DFT results

r²SCAN gives SnAl3Ag12 in P4/mmm a C_abs/V of a small sphere in water (400–700 nm) of 23 μm²/μm³ and a C_abs/V of a small sphere in water (700–1350 nm) of 2.0 μm²/μm³.
r²SCAN predicts that orthorhombic magnesium silicon nitride in Pna2_1 (-0.8% (001) biaxial strain) has a cell volume per atom of 10 Å^3/atom.
HSE06 predicts that SnAlCaH in P3m1 has a ΔH_f of -0.4 eV per atom.
r²SCAN+rVV10 gives Hf0.61Al0.39O1.805 glass (remark: a learned potential made the glass) a mass density of 7.558 g cm⁻³, an E-modulus of 151.498 GPa, an average cation coordination number of 5.653, a mean bond distance of 2.008 Å and a formation energy of -3.546 eV per atom.
PBEsol gives PdY3Ba in Pm-3m a K_0 of 45 GPa.
r²SCAN+rVV10 gives Sn2AgSb3 in Cc an occupied Sb 5s band center relative to the Fermi level of -9.72 eV, a Sb 5p orbital occupancy per atom of 3.5 and an occupied Sb 5p band center relative to the Fermi level of -3.07 eV.
HSE06 + spin-orbit coupling gives free carriers (electrons) in β-BiBO (remark: The electrons are so heavy that they may hop rather than move in bands, which the calculation assumes) a (PF/τ)_max (300 K) of 4.9 ×10¹⁰ W/(m K² s), a (PF/τ)_max (600 K) of 3.7 ×10¹⁰ W/(m K² s) and a (PF/τ)_max (900 K) of 2.9 ×10¹⁰ W/(m K² s).
r²SCAN predicts that Ni19Pr5 in R-3m has a DOS at E_F of 0.70 per eV per atom.
WC predicts that KSrBiI6 in P312 has an arithmetic mean of the Voigt and Reuss shear moduli of 2.80 GPa, a Young's modulus (Voigt–Reuss–Hill average) of 7.62 GPa, a single-crystal elastic constant C11 of 17.23 GPa, a single-crystal elastic constant C12 of 11.09 GPa and a single-crystal elastic constant C13 of 6.05 GPa.
HSE06+BSE predicts that rhombohedral CdUO4 (+3% (0001) biaxial strain) (remark: doubtful) has an E_b^exc of the direct-exciton ground state of 0.598 eV, a photon energy of the first optically allowed exciton resonance of 3.144 eV and a n at 589 nm including e–h interaction of 2.649.
r²SCAN gives Al7AgLa2 in P4mm a ΔH_f of -0.4 eV per atom.
r²SCAN gives Ni5TiAs in P4/mmm a ΔH_f of -0.3 eV per atom.